Within r2SCAN+U, TaGaMnO₆ in P4₂nm, #102 (calculated at 600 K) is found to have a median free path (heat carriers) of 24 nm, a median speed (heat carriers) of 3.4 km/s and a median lifetime (heat carriers) of 6.2 ps.
RhPS₄ in P-1, #2 (calculated at 300 K) was studied in r2SCAN+rVV10, where its median free path (heat carriers) equals 50 nm, its median speed (heat carriers) equals 3.4 km/s and its median lifetime (heat carriers) equals 12 ps.
Ta₂Li₁₆ON₈ in R-3, #148 (calculated at 300 K) was studied in r2SCAN meta-GGA, where its median free path (heat carriers) equals 29 nm, its median speed (heat carriers) equals 4.2 km/s and its median lifetime (heat carriers) equals 6.8 ps.
VIn₂O₅ in Pna2₁, #33 (calculated at 600 K) was studied in r2SCAN+U, where its median free path (heat carriers) equals 21 nm, its median speed (heat carriers) equals 3.1 km/s and its median lifetime (heat carriers) equals 5.0 ps.
Within r2SCAN+U, huntite-type neodymium iron borate (calculated at 300 K) is found to have a median free path (heat carriers) of 8.5 nm, a median speed (heat carriers) of 2.7 km/s and a median lifetime (heat carriers) of 3.0 ps.
K2Si4O9 in P63/m (at 300 K) was studied in r2SCAN meta-GGA, where its median free path (heat carriers) equals 12 nm, its median speed (heat carriers) equals 3.6 km/s and its median lifetime (heat carriers) equals 4.1 ps.
Within r2SCAN meta-GGA, scheelite-type europium(II) molybdate (calculated at 600 K) is found to have a median free path (heat carriers) of 7.5 nm, a median speed (heat carriers) of 2.4 km/s and a median lifetime (heat carriers) of 2.8 ps.
Within r2SCAN meta-GGA, AlPdLiF₆ in P-31c, #163 (calculated at 600 K) is found to have a median free path (heat carriers) of 13 nm, a median speed (heat carriers) of 3.2 km/s and a median lifetime (heat carriers) of 3.4 ps.